Fm-3m Al(111) on Cmcm Al2TiO5(011) | r²SCAN+rVV10 (remark: this method failed a lab check: work of separation) | interface separation energy: 0.462 J/m²
KLaSe4 (space group P4/nbm) | r²SCAN + spin-orbit coupling | valence-band spin-splitting energy: 0.00 meV | linear-in-k valence-band spin-splitting parameter: 0.00 eV Å | conduction-band spin splitting: 0.00 meV | linear spin-splitting coefficient of the conduction band: 0.00 eV Å
glassy (SiO2)0.837(Al2O3)0.163 | r²SCAN+rVV10 (remark: a learned potential made the glass) | mass density ρm: 2.383 g/cm³ | Young's modulus E: 74.742 GPa | cation coordination number (mean): 4.028 | mean bond distance: 1.659 angstrom | formation energy E_f: -2.996 eV/atom
Ga2Ta2ZrC2 (0001) (space group P6_3/mmc, No. 194), slab: large | the study of adsorption in BEEF-vdW (on RPBE's structures) | BEEF-vdW uncertainty in the adsorption energy of CO: 0.16 eV
Pd2Cu5 (space group C2/c) | DFT (r2SCAN) | density of states within about 0.4 eV of the Fermi energy: 0.303 states/eV per atom
BeCdTe2 (space group I-42d, No. 122) | r²SCAN+rVV10 | ω_max: 457 cm^-1 | centroid of the phonon DOS: 185 cm^-1 | Debye temperature from the mean lattice vibrational frequency: 355 K | largest phonon band gap: 225 cm^-1 | ZPE: 34.4 meV atom⁻¹ | specific heat capacity at constant volume cV (T = 298 K): 0.241 J g⁻¹ K⁻¹
tellurium dioxide/molybdenum sulfide selenide vdW heterojunction | r²SCAN+rVV10 with HSE06 band edges | CBO (top layer − the bottom layer): 1.38 eV
zinc hexafluorogermanate (space group R-3, No. 148), at a temperature of 600 K | DFT (r2SCAN) | median mean free path Λ of thermal energy carriers: 8.2 nm | median group speed of heat-conducting phonon modes: 3.0 km/s | κ-weighted median phonon relaxation time: 2.9 ps
RbNdO2 (10-14)/silicon (110) heterostructure | r²SCAN+rVV10 with HSE06 band edges (remark: 4f levels left out) | VBO (film − the substrate): -1.66 eV | CBO (film − the substrate): 2.01 eV
Rh2RuZr5 (space group Pbam, No. 55) | DFT (r2SCAN) | Zr–Rh nearest-neighbor distance: 2.79 angstrom | Zr–Ru nearest-neighbor distance: 2.80 angstrom
WCr2Ba3O9 (space group P6_3/mmc, No. 194) | r²SCAN+U | rms vibrational amplitude of barium along a single axis at T = 0 K: 0.035 angstrom | rms vibrational amplitude of chromium along a single axis at T = 0 K: 0.036 angstrom | rms vibrational amplitude of tungsten along a single axis at T = 0 K: 0.025 angstrom | rms vibrational amplitude of oxygen along a single axis at T = 0 K: 0.055 angstrom
InPSe3S (space group P1, No. 1) | r²SCAN+rVV10 and r²SCAN | frequency ω of the strongest infrared-active mode: 517 cm^-1 | intensity of the strongest IR band: 390 km/mol | infrared intensity sum: 1509 km/mol | highest polar longitudinal optical phonon frequency: 537 cm^-1
CaCoFeF6 (space group P42nm), at 300 K | r²SCAN+U | κL ∥ a (within one 100 nm grain): 2.6 W/mK | lattice thermal conductivity along the b axis within a single 100 nm grain: 2.6 W/mK | lattice contribution to the thermal conductivity along c within one grain of size 100 nm: 3.4 W/mK
4H-silicon carbide, pair made of antisite carbon on the silicon sublattice and interstitial nitrogen (C(Si)–N(i)) | DFT (r2SCAN) (remark: C_Si–N_i(+2) can rearrange into a lower defect; the host may rearrange around C_Si–N_i(+2); C_Si–N_i(+1) can rearrange into a lower defect; the host may rearrange around C_Si–N_i(+1); C_Si–N_i can rearrange into a lower defect) | E(1+/2+) - E_VBM: 0.58 eV
MgGa2Al2 (space group I4/mmm) | DFT (PBEsol) (remark: without LO-TO splitting) | top zone-centre optical mode: 303 cm^-1
GdLiFr2Cl6 (space group Fm-3m, No. 225) | r²SCAN+rVV10 | μ_Gd: 6.94 μB
β-niobium oxyphosphate (space group P2_1/c, No. 14) | r²SCAN shifted to the HSE06 gap | n(589 nm) for E ⊥ bc: 1.93 | refractive index for 589 nm light polarised parallel to the c-axis: 1.95 | refractive index at 589 nm for light polarized along b: 2.00
Nb6IrSn (space group Pm-3) | HSEsol | density of states within about 0.2 eV of the Fermi energy: 0.768 states/eV per atom
Ni5SbTe2 (space group I4/mmm, No. 139) | r²SCAN+rVV10 | Ni–Te nearest-neighbor distance: 2.48 angstrom | shortest Ni–Ni distance: 2.57 angstrom | Ni–Sb nearest-neighbor distance: 2.57 angstrom
titanite-type CaSi2O5 (space group C2/c, No. 15), at a temperature of 300 K | DFT (r2SCAN) | frequency at which the normalised accumulated lattice thermal conductivity reaches 50%: 94 cm^-1 | frequency at which the normalised accumulated lattice thermal conductivity reaches 90%: 318 cm^-1
gallium(I) bromide (space group C2/m, No. 12) | r²SCAN+rVV10 | shortest Ga–Ga distance: 2.45 angstrom | Ga–Br nearest-neighbor distance: 2.55 angstrom
CaBe2Ge2 (space group P4/nmm) | DFT (r2SCAN) | ħΩ_p: 5.4 eV | square root of the mean-square Fermi velocity: 1.16 ×10⁶ m/s | logarithmic moment ωln of the Eliashberg function: 24 meV | α²F(ω)/ω-weighted RMS phonon energy: 32 meV | product λ⟨ω²⟩ of electron-phonon coupling strength and mean-square phonon energy: 280 meV² | phonon energy at which the cumulative electron-phonon coupling λ(ω) reaches half its total: 20 meV
Sn2Ni2Y (space group C2/m, No. 12) | DFT (r2SCAN) | EFG tensor eigenvalue Vzz for Sn: 17.4 ×10²¹ V/m² | Sn quadrupolar asymmetry parameter ηQ: 0.83
monoclinic zirconia, pair made of a substitutional fluorine impurity at the oxygen site and a substitutional scandium impurity at the zirconium site (F(O)–Sc(Zr)) | hybrid DFT (HSE06) | spin magnetic moment in the +1 charge state: 1 μB | spin magnetic moment in the 0 charge state: 0 μB